DFT results

When CsLi2O4RbSn in P-1, No. 2 is calculated with r2SCAN (remark: doubtful), the reciprocal of the direction-averaged inverse hole effective mass is 6.157 m_0.

When AlLaOSi in P63mc, No. 186 (external pressure of 5 GPa) is calculated with PBEsol, the reciprocal of the direction-averaged inverse hole effective mass is 0.830 m_0.